Calculated properties

Within r2SCAN + SOC, tetragonal NbV3O10 (P-4m2) is found to have a undoped conductivity over relaxation time (900 K) of 0.00092 ×10¹⁸ per Ω m s. Within r2SCAN meta-GGA, trigonal Ba3Au2Zn2P4 (P-3m1) (under biaxial strain of -3% in the (0001) plane, other dimensions fixed) is found to have a mean distance to the nearest neighbour of 2.657 Å, a shortest distance from Ba to its first shell of neighbours of 3.177 Å and a longest distance from Ba to its first shell of neighbours of 3.622 Å.